Calculated properties

compound & space group & functional & electronic specific heat coefficient [mJ/(mol K²)] \\
\hline
Ir2NiPt2 & R-3m & PBEsol+DMFT & 17.790 \\